Computed values

## LaNiAc2O6 in P2/m
DFT-r2SCAN results
unit-cell volume (10 atoms): 158.5 Å³

## NiBe in P213
DFT-r2SCAN results
unit-cell volume: 72.00 Å³
number of formula units Z: 4

## chalcopyrite In0.5Ga0.5P
PET-OMat-S (machine-learned potential) results
unit cell volume: 375.5 Å³
number of atoms in the cell: 16

## hexagonal Ba4Zn3F14 (barium zinc fluoride) in P-62m
DFT-r2SCAN results
cell volume V (21 atoms): 323.4 Å³
volume per atom: 15.40 Å³

## orthorhombic Mg3Al2S6 (magnesium aluminum sulfide) in Pnnm
PET-MAD-S 1.6 (machine-learned potential) results
volume of the unit cell (Z = 2): 448.2 Å³
volume per atom: 20.37 Å³

## CoNi3Cu in R3m
DFT-r2SCAN results
volume of the conventional unit cell (hexagonal axes, Z = 3): 160.3 Å³

## CdSnS2 in R3m
PBE+D3(BJ) results
unit-cell volume (hexagonal axes, 12 atoms): 322.4 Å³

## orthorhombic KH2I in Pmmn
DFT-r2SCAN results
cell volume (Z = 2): 259.7 Å³
volume per atom: 32.46 Å³

## orthorhombic intermetallic W3TaMo2Al2 in Pmm2
DFT (LDA) results
volume of the conventional unit cell: 121.3 Å³
number of atoms in the cell: 8

## Sc2Au2Pb in P4/mbm
DFT-r2SCAN results
unit cell volume: 210.1 Å³
number of formula units Z: 2

## AuPb2Sn2 in Ccc2
DFT-PBEsol results
unit cell volume: 532.7 Å³
number of atoms in the cell: 20

## trigonal Mg4Zn2S3Te3 in P3m1
DFT-PBEsol results
unit cell volume (12 atoms): 312.8 Å³
volume per atom: 26.07 Å³

## Mn6OF11 in Amm2
r2SCAN+U results
cell volume (Z = 2): 459.0 Å³

## Rb2Ra2O3 in C2/m
DFT-PBEsol results
unit cell volume (Z = 2): 368.9 Å³

## RuPdNi2Ge4 in Pm
DFT-PBEsol results
cell volume V: 113.6 Å³
number of atoms in the cell: 8

## orthorhombic In2AlAsSb2 in F222
DFT-PBEsol results
unit cell volume: 575.7 Å³
number of atoms in the cell: 24

## silver subfluoride (Ag2F) in P-3m1
DFT-r2SCAN results
unit cell volume (3 atoms): 44.46 Å³

## tetragonal Ca2FeO3I in P4/nmm
r2SCAN+rVV10 results
volume of the unit cell (14 atoms): 234.4 Å³

## trigonal Fr3HCl2 in P-3m1
r2SCAN+SOC results
unit-cell volume (Z = 1): 252.6 Å³
volume per atom: 42.10 Å³

## tetragonal intermetallic Cd3LaZr2 in P4/mmm
SevenNet-l3i5 (machine-learned potential) results
remark: doubtful: it relaxed to a cell whose proportions differ from the given one's by over 8%
cell volume V: 143.8 Å³
number of atoms in the cell: 6

## orthorhombic intermetallic Ca3Ir2Zn3 in Cmcm
DFT-PBEsol results
unit-cell volume (Z = 4): 657.1 Å³

## Al6Te2S in C2/m
PET-OMat-S (machine-learned potential) results
volume of the unit cell (Z = 2): 391.4 Å³

## Cu2GaAlS4 in I-4
DFT-r2SCAN results
volume of the unit cell: 295.7 Å³
number of formula units Z: 2
volume per atom: 18.48 Å³

## cubic intermetallic Y4Ga12Sn in Im-3m
DFT-r2SCAN results
unit cell volume (Z = 2): 674.9 Å³

## monoclinic AgZnI3 (silver zinc iodide) in Cm
r2SCAN+rVV10 results
cell volume (Z = 2): 346.3 Å³

## TiMoC in R3m
DFT-PBE results
volume of the conventional unit cell (hexagonal axes): 115.2 Å³
number of atoms in the cell: 9
volume per atom: 12.80 Å³

## orthorhombic intermetallic SrIrCd4 in Pmma
DFT-PBEsol results
unit-cell volume: 275.9 Å³
number of atoms in the cell: 12

## rhombohedral ordered Ga0.75Al0.25P0.75Sb0.25 in R3m
DFT-PBEsol results
unit cell volume (hexagonal axes, 24 atoms): 531.7 Å³
volume per atom: 22.16 Å³

## Ca2Pd in I4/mmm
DFT (LDA) results
conventional cell volume: 154.9 Å³
number of atoms in the cell: 6
volume per atom: 25.82 Å³

## tetragonal HfSe (hafnium selenide) in I41md
r2SCAN+rVV10 results
unit cell volume (8 atoms): 153.3 Å³

## monoclinic LiScI4 (lithium scandium iodide) in C2/m
r2SCAN+D3(BJ) results
unit cell volume: 410.2 Å³
number of atoms in the cell: 12

## Cd2WMoO8 in I-4
DFT-r2SCAN results
unit cell volume: 298.8 Å³
number of formula units Z: 2